DFT results

r2SCAN meta-GGA run on Sr2NBr (#166) finished: maximum phonon frequency = 439 cm⁻¹, highest zone-center longitudinal optical phonon frequency = 439 cm⁻¹, DOS-weighted average phonon frequency ωav = 166 cm⁻¹, θD (from mean phonon frequency) = 319 K, largest phonon band gap = 36 cm⁻¹, E_ZPE = 30.9 meV per atom
r2SCAN meta-GGA run on Na2S2O3 (#14) finished: maximum phonon frequency = 1175 cm⁻¹, highest zone-center longitudinal optical phonon frequency = 1175 cm⁻¹, DOS-weighted average phonon frequency ωav = 376 cm⁻¹, θD (from mean phonon frequency) = 721 K, largest phonon band gap = 301 cm⁻¹, E_ZPE = 69.9 meV per atom
r2SCAN meta-GGA run on defect chalcopyrite ZnAl2Se4 finished: maximum phonon frequency = 399 cm⁻¹, highest zone-center longitudinal optical phonon frequency = 399 cm⁻¹, DOS-weighted average phonon frequency ωav = 196 cm⁻¹, θD (from mean phonon frequency) = 377 K, largest phonon band gap = 97 cm⁻¹, E_ZPE = 36.5 meV per atom
r2SCAN meta-GGA run on zinc-blende InN (remark: may be too low, without LO-TO splitting) finished: maximum phonon frequency = 600 cm⁻¹
r2SCAN meta-GGA run on ZnBeSe2 (#8) finished: maximum phonon frequency = 535 cm⁻¹, highest zone-center longitudinal optical phonon frequency = 532 cm⁻¹, DOS-weighted average phonon frequency ωav = 233 cm⁻¹, θD (from mean phonon frequency) = 448 K, largest phonon band gap = 152 cm⁻¹, E_ZPE = 43.4 meV per atom
r2SCAN+rVV10 run on KTbGeS4 (#4) finished: maximum phonon frequency = 447 cm⁻¹, highest zone-center longitudinal optical phonon frequency = 447 cm⁻¹, DOS-weighted average phonon frequency ωav = 196 cm⁻¹, θD (from mean phonon frequency) = 375 K, largest phonon band gap = 87 cm⁻¹, E_ZPE = 36.4 meV per atom
r2SCAN meta-GGA run on G-phase Hf6Ni16Si7 finished: maximum phonon frequency = 421 cm⁻¹, DOS-weighted average phonon frequency ωav = 222 cm⁻¹, θD (from mean phonon frequency) = 427 K, largest phonon band gap = 54 cm⁻¹, E_ZPE = 41.4 meV per atom, specific heat at constant volume at 298 K = 0.294 J g⁻¹ K⁻¹
r2SCAN+rVV10 run on BaMgS2 (#59) finished: maximum phonon frequency = 390 cm⁻¹, highest zone-center longitudinal optical phonon frequency = 390 cm⁻¹, DOS-weighted average phonon frequency ωav = 189 cm⁻¹, θD (from mean phonon frequency) = 363 K, largest phonon band gap = 0 cm⁻¹, E_ZPE = 35.2 meV per atom
r2SCAN+rVV10 run on PtTe2 (P-3m1) finished: maximum phonon frequency = 175 cm⁻¹, DOS-weighted average phonon frequency ωav = 123 cm⁻¹, θD (from mean phonon frequency) = 235 K, largest phonon band gap = 0 cm⁻¹, E_ZPE = 22.8 meV per atom, specific heat at constant volume at 298 K = 0.161 J g⁻¹ K⁻¹
r2SCAN+U run on Ni2MnGeO6 (#146) finished: maximum phonon frequency = 731 cm⁻¹, highest zone-center longitudinal optical phonon frequency = 720 cm⁻¹, DOS-weighted average phonon frequency ωav = 398 cm⁻¹, θD (from mean phonon frequency) = 764 K, largest phonon band gap = 16 cm⁻¹, E_ZPE = 74.1 meV per atom
r2SCAN+rVV10 run on CdSiSb2 (I-42d) finished: maximum phonon frequency = 354 cm⁻¹, highest zone-center longitudinal optical phonon frequency = 341 cm⁻¹, DOS-weighted average phonon frequency ωav = 161 cm⁻¹, θD (from mean phonon frequency) = 309 K, largest phonon band gap = 144 cm⁻¹, E_ZPE = 30.0 meV per atom
r2SCAN meta-GGA run on Ca2MgTeO6 (P21/c) finished: maximum phonon frequency = 763 cm⁻¹, highest zone-center longitudinal optical phonon frequency = 763 cm⁻¹, DOS-weighted average phonon frequency ωav = 368 cm⁻¹, θD (from mean phonon frequency) = 706 K, largest phonon band gap = 52 cm⁻¹, E_ZPE = 68.4 meV per atom
r2SCAN+rVV10 run on C10H14 (P21/c) (remark: has imaginary modes) finished: maximum phonon frequency = 3167 cm⁻¹
r2SCAN+U run on CuFe2O2(PO4)2 (P21/c) (remark: has imaginary modes; may be too low, without LO-TO splitting) finished: maximum phonon frequency = 1077 cm⁻¹
r2SCAN+rVV10 run on chalcopyrite CuAlTe2 finished: maximum phonon frequency = 338 cm⁻¹, highest zone-center longitudinal optical phonon frequency = 334 cm⁻¹, DOS-weighted average phonon frequency ωav = 161 cm⁻¹, θD (from mean phonon frequency) = 308 K, largest phonon band gap = 112 cm⁻¹, E_ZPE = 29.9 meV per atom; vs observed: Debye temperature 303 K (chalcopyrite)
r2SCAN meta-GGA run on Cu4SiP8 (#88) finished: maximum phonon frequency = 520 cm⁻¹, highest zone-center longitudinal optical phonon frequency = 516 cm⁻¹, DOS-weighted average phonon frequency ωav = 265 cm⁻¹, θD (from mean phonon frequency) = 509 K, largest phonon band gap = 61 cm⁻¹, E_ZPE = 49.3 meV per atom